First-principles data

Formula & Symmetry & Functional & Result \\
\hline
CdMgSe5Zn3 & Imm2, orthorhombic & DFT-HSE06 & unit cell volume 496.4 Å³; number of formula units Z 2 \\
cubic CsPbBr3 & Pm-3m & PET-OMAD-S (machine-learned potential) & unit cell volume 202.6 Å³; number of formula units Z 1; volume per atom 40.51 Å³ \\
Bi2Ca2O7 & C2/m, monoclinic & SevenNet-0 (machine-learned potential) & unit cell volume (Z = 2) 402.1 Å³ \\
BrCl2IO4Tl4 & Fmm2, orthorhombic & r²SCAN+D3(BJ) & unit cell volume 1103 Å³; number of formula units Z 4 \\
Al2As2TeZn & Cc, monoclinic & DFT-r2SCAN & unit cell volume 591.6 Å³; number of formula units Z 4 \\
As4CrRb7 & Pmn2_1, orthorhombic & DFT-PBE & unit cell volume (24 atoms) 900.0 Å³ \\
Ag3Se4Zr & Pc, monoclinic & DFT-PBEsol & unit cell volume (16 atoms) 405.9 Å³ \\
4H-zinc sulfide & - & DFT-r2SCAN & unit cell volume 156.5 Å³; number of formula units Z 4 \\
AlMgNS & P4/mmm, tetragonal & DFT (LDA) & unit cell volume (Z = 1) 49.21 Å³ \\
gold monoselenide & C2/m, monoclinic & r²SCANh & unit cell volume 202.2 Å³; number of formula units Z 4 \\
Hg2ITe & Ima2, orthorhombic & r²SCAN+rVV10 & unit cell volume 558.4 Å³; number of formula units Z 4 \\
calcium hafnate & R3c, rhombohedral & PBEsol0 & unit cell volume (hexagonal axes) 382.0 Å³; number of atoms in the cell 30 \\